ThSi2-type barium digermanide
functional: phonons alone in PBEsol, at 300 K
electron mean free path λ (300 K): 3.2 nm

trigonal Sc4SnN3 (P3m1, no. 156)
functional: phonons alone in PBEsol, at 300 K
electron mean free path λ (300 K): 16.5 nm

rhombohedral SrLuS2 (R-3m, no. 166)
functional: phonons alone in PBEsol, at 300 K
electron mean free path λ (300 K): 9.5 nm

cubic Ti2RuOs (Fm-3m, no. 225)
functional: phonons alone in PBEsol, at 300 K
electron mean free path λ (300 K): 44.4 nm